Q: What does r2SCAN give for ScZr2Bi (space group Cmcm)?
A: The first-neighbor distance r(Sc–Bi) is 2.98 Å and the shortest Zr–Zr bond length is 3.05 Å.